Computed values

At the r2SCAN level, Sc4Pt2Cu (R-3m) shows a L* (CIELAB colour) of 69, a redness (a*) of 10, a colour coordinate b* of 11 and a C* (CIELAB color) of 15.